- SrGaTlS4 (P4/nbm): LDA heat of formation -0.99 eV per atom